DFT results

Q: What does r²SCAN give for the (110) surface of ZnPdGaO4 in C2/m (ending in Pd over Zn)?
A: The work function φ is 3.3 eV.